Simulation summary

Compound & Space group & Case & Theory & Remark & Result \\
\hline
amorphous NbLaO$_{x}$ (Nb:La = 53:47) & - & - & r2SCAN+rVV10 & a learned potential made the glass; this method failed its lab check; its conductivities tend to be low & Allen–Feldman thermal conductivity κ$_{AF}$ at 300 K 0.690 W/mK; 300 K thermal diffusivity 0.316 mm²/s \\
orthorhombic Hf$_{4}$Zr$_{2}$FeAs$_{2}$ & Amm2, orthorhombic & - & HSE06 & - & mean atomic volume 18.9 Å^3/atom \\
orthorhombic ordered CaCuAs$_{0.5}$Sb$_{0.5}$ & Pmmn, orthorhombic & - & r²SCAN & - & total-energy difference E − E(ordered P$\bar{6}$m2) -12.73 meV per atom \\
orthorhombic CsBaPS$_{4}$ & Pnma, orthorhombic & - & r2SCAN and r2SCAN+rVV10 & - & total (electronic + ionic) dielectric constant 8.8 \\
Ca2Pd2Au3 & C2/m & - & GGA-PBEsol & - & density of states within about 0.2 eV of the Fermi energy 0.345 states/eV per atom; polycrystalline shear modulus in the Voigt-Reuss-Hill approximation 30.64 GPa; VRH Young's modulus 83.01 GPa; Poisson's ratio ν$_{H}$ in the Hill approximation 0.355; polycrystalline P-wave velocity 3.578 km/s; v$_{t}$ (polycrystal) 1.697 km/s \\
tetragonal ordered Sn$_{0.25}$Ge$_{0.5}$Si$_{0.25}$ & I$\bar{4}$2d, tetragonal & temperature: 300 & r²SCAN & - & lattice thermal conductivity along the most conductive direction at 300 K (BTE, r2SCAN) 30.07 W/mK; direction-averaged phonon thermal conductivity of the isotopically pure crystal at 300 K from the Boltzmann transport equation with r2SCAN 33.07 W/mK; four-phonon scattering rate of heat-carrying phonons normalized to their total rate at 300 K (Boltzmann equation, r2SCAN functional) 9.0 %; Λ$_{50}$ at 300 K (phonon BTE, r2SCAN) 402.6 nm; BTE-calculated LTC along the a axis at 300 K using r2SCAN 30.07 W/mK; κ$_{ph}$(300 K) parallel to b from the Peierls–Boltzmann equation at the r²SCAN level 30.07 W/mK \\
orthorhombic Na$_{2}$CuP & Cmcm, orthorhombic & free carriers (electrons) & r2SCAN + spin-orbit coupling & The undoped crystal's own electrons and holes change the coefficient by 10 μV/K or more up to 10¹⁸ per cm³ at 900 K, and the second set's often at heavier doping and lower temperature too. Those values hang on the gap, and on giving electrons and holes the same relaxation time. r2SCAN usually makes a gap too narrow. HSE06 gives these bands a gap of 1.31 eV & (PF/τ)_max (300 K) 9.1 ×10¹⁰ W/(m K² s); (PF/τ)_max (600 K) 31 ×10¹⁰ W/(m K² s); (PF/τ)_max (900 K) 56 ×10¹⁰ W/(m K² s) \\
Si7C & Amm2 & +3.38% shear strain between [100] and [001] & r²SCAN & - & lowest optical phonon frequency at Γ (imaginary shown as negative) 105.4 1/cm \\
tetragonal barium metatitanate & P4mm, tetragonal & lanthanum-on-titanium substitution (LaTi) & HSE06 & further charges may be stable; By its imaginary polar vibration the perfect crystal would distort at 0 K, and these numbers are for the undistorted form & full width at half maximum of the emission band at 300 K for electron capture at charge 0 0.70 eV \\
orthorhombic Sr$_{2}$ZnBiSb & Cmc2$_{1}$, orthorhombic & - & r2SCAN+rVV10 and r2SCAN & signs depend on the cell's orientation & piezoelectric coefficient d$_{15}$ -2.5 pC/N; piezoelectric coefficient d$_{24}$ -13.3 pC/N; piezoelectric coefficient d$_{31}$ -11.5 pC/N; piezoelectric coefficient d$_{32}$ -27.0 pC/N; piezoelectric coefficient d$_{33}$ 58.2 pC/N \\
monoclinic AgMgGaSe$_{3}$ & Cm, monoclinic & - & HSE06 + spin-orbit coupling & - & S (undoped, τ ∝ 1/DOS, 900 K) -706 μV K⁻¹ \\
monoclinic Li$_{2}$CeSnS$_{4}$ & P2/m, monoclinic & - & r²SCAN & - & mean atomic volume 21.1 Å^3/atom \\